Q: What does DFT-r2SCAN give for largely disordered CaCu on HfO2, interfacial oxygen 2 nm⁻² (remark: a learned potential made the glass; this method failed its lab check)?
A: The effective work function is 3.373 eV.

Task: estimate the DFT-r2SCAN result for crystalline TaWC2 on amorphous HfO2 with 7 O/nm² between them (remark: a learned potential made the glass; this method failed its lab check).
Answer: effective work function 4.423 eV

Task: estimate the DFT-r2SCAN result for Zr on amorphous Al2O3 (remark: a learned potential made the glass; this method failed a lab check: effective work function on HfO₂).
Answer: effective work function 3.66 eV

Task: estimate the DFT-r2SCAN result for Os3Co on SiO2 (remark: a learned potential made the glass).
Answer: effective work function 4.544 eV, Φm of the separated electrode 4.884 eV and unrelaxed Wad 0.829 J m-2

Q: What does DFT-r2SCAN give for NbTa on Al2O3 (remark: a learned potential made the glass; this method failed a lab check: effective work function on HfO₂)?
A: The effective work function is 3.77 eV.

Q: What does DFT-r2SCAN give for crystalline TiW on HfSiO4, interfacial oxygen 2 nm⁻² (remark: a learned potential made the glass; this method failed its lab check)?
A: The effective work function is 4.194 eV.

Q: What does DFT-r2SCAN give for Mo3Ca on Al2O3 (remark: a learned potential made the glass; this method failed a lab check: effective work function on HfO₂)?
A: The effective work function is 3.323 eV.

Task: estimate the DFT-r2SCAN result for Sr3Nb on amorphous ZrO2 (remark: a learned potential made the glass; this method failed a lab check: effective work function on HfO₂).
Answer: effective work function 3.554 eV